Simulation summary

[hybrid DFT (HSE06)] β-Si₃N₄, (Hf_Si–O_N) defect complex (remark: shallow levels aren't counted): highest stable charge state q_max = 1 e, lowest stable q = -3 e
[hybrid DFT (HSE06)] diamond-cubic Ge (Fd-3m), Sn on Ge's site next to interstitial F (remark: shallow levels aren't counted): highest stable charge state q_max = 1 e, lowest stable q = -1 e
[hybrid DFT (HSE06)] 4H-SiC, (Al_Si–Ge_Si) defect complex (remark: shallow levels aren't counted): highest stable charge state q_max = 0 e, lowest stable q = -1 e